DFT results

At the r2SCAN meta-GGA level, La<sub>3</sub>BS<sub>6</sub> in Cmc2<sub>1</sub>, no. 36 shows a mean on site force constant (La) of 122 N/m, a mean on site force constant (B) of 181 N/m and a mean on site force constant (S) of 116 N/m.

According to r²SCAN+U, YCoO<sub>3</sub> in Pnma, no. 62 has a mean on site force constant (Y) of 237 N/m, a mean on site force constant (Co) of 426 N/m and a mean on site force constant (O) of 224 N/m.